Crystal; Space group; Method; Reflectivity for light of wavelength 450 nm [%]; Reflectivity for light of wavelength 550 nm [%]; Reflectivity for light of wavelength 633 nm [%]; Reflectivity for light of wavelength 650 nm [%]
Fe3Pd; P4/mmm, tetragonal; r²SCAN; 57; 55; 56; 57
Rh3IrCu; P-1, triclinic; r²SCAN; 74; 79; 80; 80
Sc2Ni2Pt; P4/mbm, tetragonal; r²SCAN; 52; 58; 62; 62
Zr2Co; I4/mcm, tetragonal; r²SCAN; 55; 61; 61; 61
Y2Ni6B; Fm-3m, cubic; r²SCAN; 50; 57; 55; 55
PdAs; Pnma, orthorhombic; r²SCAN; 54; 64; 67; 68
BiZr4Te3; Pmmn, orthorhombic; r2SCAN+rVV10; 43; 47; 48; 48
Sc4Co3Au; P4/mmm, tetragonal; r²SCAN; 48; 42; 42; 42
FeCo2AuN; P4/mmm, tetragonal; r²SCAN; 48; 50; 49; 49
ScMg4Au5; P4/mmm, tetragonal; r²SCAN; 73; 76; 79; 79
MgPdPtIn; F-43m; r²SCAN; 34; 56; 72; 74
MgTiRhPt; F-43m; r²SCAN; 48; 46; 46; 46
Y2RhSnSi; C2/m, monoclinic; r²SCAN; 45; 45; 44; 44
Zr3AgZn2; P4/mmm; r²SCAN; 50; 55; 59; 59
BaAg2GaGe; P4/nmm, tetragonal; r²SCAN; 34; 61; 63; 64
TmRu4B4; I4_1/acd, tetragonal; r²SCAN; 53; 56; 56; 56
MnFe4IrSi2; P-4m2, tetragonal; r²SCAN; 55; 55; 53; 54
La4GeAs2Se; P2/m, monoclinic; r2SCAN+rVV10; 32; 29; 32; 32
Sr2YScS4; P2/m, monoclinic; r²SCAN; 6; 9; 32; 36
YMg3Zn8; P3m1, trigonal; r²SCAN; 69; 69; 70; 70
NiRuIrPt; P4mm; r²SCAN; 72; 76; 77; 77
Ru2Sn3; Pcca, orthorhombic; r²SCAN; 47; 49; 49; 49
BaNi5Ge3; Cmcm; r²SCAN; 49; 53; 59; 60
Ta8B11; Imm2, orthorhombic; r²SCAN; 50; 52; 53; 53
YPd2In; P63/mmc; r²SCAN; 37; 38; 58; 63
LaPt2In; Amm2, orthorhombic; r²SCAN; 48; 50; 51; 52
Mg3VIr4; P4/mmm, tetragonal; r²SCAN; 61; 59; 55; 54
PtAu2Zn8; C2/m, monoclinic; r²SCAN; 62; 67; 73; 74
Ca2C2I; P-1, triclinic; r²SCAN; 12; 11; 12; 13
MgZrIn; Amm2; r²SCAN; 47; 49; 48; 49
TaFe4Cu; F-43m; r²SCAN; 51; 62; 58; 58
BaPdSn; P2_1/c, monoclinic; r²SCAN; 43; 44; 51; 52